First-principles data

Formula; Symmetry; Theory; Result
KPSe2S; Immm; r²SCAN+rVV10; "unit cell volume (20 atoms) 553.2 Å³; volume per atom 27.66 Å³"
Hg8S6TeSe; Pm; vdW-DF3-opt1; unit cell volume (16 atoms) 437.9 Å³
Pb2Au2LaCa; P-3m1; HISS; "unit cell volume 157.4 Å³; number of atoms in the cell 6; volume per atom 26.23 Å³"
Os4ThSb12; Im-3; r²SCAN+rVV10; "unit cell volume 807.2 Å³; number of formula units Z 2"
Y3RhPd2InSn2; Amm2; DFT-r2SCAN; unit cell volume (Z = 2) 385.6 Å³
ZrSe2I2; C2/m; PET-MAD-S 1.6+D3(BJ) (machine-learned potential); unit cell volume (Z = 4) 646.6 Å³
TiCs2Cl4Br2; C2/m; DFT-r2SCAN; unit cell volume (Z = 2) 570.8 Å³
CaAgAs; P63/mmc; DFT-r2SCAN; "unit cell volume 134.3 Å³; number of atoms in the cell 6; volume per atom 22.38 Å³"
Y2Al3; Cmcm; HISS; "unit cell volume 445.4 Å³; number of atoms in the cell 20; volume per atom 22.27 Å³"
Ga6Ba5O14; Cmc2_1; DFT-HSE06; "unit cell volume 1628 Å³; number of atoms in the cell 100; volume per atom 16.28 Å³"
CuBaF4; Cmc2_1; DFT-PBE; "unit cell volume 365.4 Å³; number of formula units Z 4; volume per atom 15.22 Å³"
Sr5Se4Te; I4/m; r²SCAN+rVV10; "unit cell volume 637.4 Å³; number of formula units Z 2; volume per atom 31.87 Å³"
Al2Si2O7; C2/m; DFT-HSE06; unit cell volume (Z = 2) 214.1 Å³
B2 ZnNi; -; optB86b-vdW; "unit cell volume 23.60 Å³; number of formula units Z 1"
BaPtSn2Si; I4mm; HISS; unit cell volume (Z = 2) 238.9 Å³
SnMg2F6; P-31m; DFT-r2SCAN; unit cell volume (9 atoms) 121.9 Å³